DFT results

According to r2SCAN shifted to the HSE06 gap with spin–orbit coupling, trigonal Li2Sr3Mg2Bi4 in No. 164 has a calculated onset–gap separation (E_onset − E_gap) of 0.21 eV, an absorption threshold for vertical transitions at α = 10 μm⁻¹ of 1.80 eV, an absorption coefficient at 589 nm from direct transitions of 23 per μm and a photovoltaic efficiency limit of a 0.5 μm film from direct optical transitions of 14.3 %.